crystal & space group & functional & remark & result \\
\hline
Zn2MgSrF8 & #65 & r²SCAN & has imaginary modes & most negative vibrational frequency of the lattice -49 cm^-1; ω_max 571 cm^-1; zone-center wavenumber ν_LO of the highest longitudinal mode 571 cm^-1 \\
WLa3O7 & #11 & r²SCAN+U & has imaginary modes & most negative vibrational frequency of the lattice -37 cm^-1; ω_max 806 cm^-1 \\
CrH2P3O10·2H2O & #13 & r²SCAN+U+rVV10 & has imaginary modes & most negative vibrational frequency of the lattice -27 cm^-1; ω_max 3758 cm^-1; zone-center wavenumber ν_LO of the highest longitudinal mode 3758 cm^-1 \\
LaAsS3 & #11 & r²SCAN & has imaginary modes & most negative vibrational frequency of the lattice -57 cm^-1; ω_max 407 cm^-1; zone-center wavenumber ν_LO of the highest longitudinal mode 406 cm^-1 \\
MoScSr2O6 & #12 & r²SCAN+U & has imaginary modes & most negative vibrational frequency of the lattice -22 cm^-1; ω_max 819 cm^-1 \\
InRbCs2F6 & #225 & r²SCAN & has imaginary modes & most negative vibrational frequency of the lattice -52 cm^-1; ω_max 507 cm^-1 \\
Mo2FeKO8 & #164 & r²SCAN+U & has imaginary modes & most negative vibrational frequency of the lattice -38 cm^-1; ω_max 991 cm^-1 \\
ordered Sr0.5Ca0.5O2 & #12 & r²SCAN & has imaginary modes & most negative vibrational frequency of the lattice -62 cm^-1; ω_max 926 cm^-1 \\
MgAg4O6 & #166 & r²SCAN & has imaginary modes & most negative vibrational frequency of the lattice -22 cm^-1 \\